Compound & Symmetry & Method & Electron DOS mass [m_0] & Electron effective mass in the lightest direction [m_0] & m*$_e$ along the heaviest axis [m_0] & Energy of the next band above the CBM at the same k-point, relative to the CBM [eV] & Hole density-of-states effective mass [m_0] & Minimum eigenvalue of the hole effective-mass tensor [m_0] \\
\hline
triclinic mercury vanadium oxide (HgVO$_3$) & P-1 & r2SCAN+rVV10 & 3.00 & 0.84 & 9.55 & 0.56 & 2.99 & 0.44 \\